Simulation summary

orthorhombic Cd2AuCa (Cmcm)
functional: r2SCAN meta-GGA
formation enthalpy: -0.53 eV per atom

tetragonal TaLiN2 (I41/amd), no spin
functional: r2SCAN meta-GGA
formation enthalpy: -1.28 eV per atom